Simulation summary

| crystal | symmetry | method | result |
|---|---|---|---|
| Na3VO4 | I-42m | r2SCAN+D3 | cell volume V (16 atoms) 231.4 Å³ |
| Pt2Ca2O7 | #227 | DFT-r2SCAN | cell volume 1067 Å³; number of formula units Z 8; volume per atom 12.12 Å³ |
| silicon ditelluride | #194 | LDA+SOC | unit cell volume 150.9 Å³; number of formula units Z 2 |
| CaCdC4N4S4 | C2 | PET-MAD-S 1.6 (machine-learned potential) | unit cell volume (28 atoms) 554.4 Å³; volume per atom 19.80 Å³ |
| Cu2ZnTiSe4 | I-42m | DFT-PBEsol | volume of the conventional unit cell (Z = 2) 343.8 Å³ |
| ZrNi2Al5 | I4/mmm | r2SCAN+rVV10 | cell volume 230.1 Å³; number of formula units Z 2 |
| VNiGe | P21/m | r2SCAN+rVV10 | unit cell volume (6 atoms) 74.59 Å³ |
| RhCoY | #74 | DFT-r2SCAN | cell volume 201.6 Å³; number of formula units Z 4 |